Simulation summary

r2SCAN predicts that CoSi (Pnma) has a total spin moment per formula unit of 0.00 μB.

PBE predicts that the Co-Ni-Cu compound CoNiCu (No. 156) (remark: other calculations of this phase find no net moment) has a total magnetic moment of 2.21 μB per formula unit.